First-principles data

| crystal | space group | method | width of hyperbolic range [eV] | mean interband ε2 from 800 to 2500 nm |
|---|---|---|---|---|
| CaAuGa₃ | Cmcm, #63 | r²SCAN | 0.00 | 33 |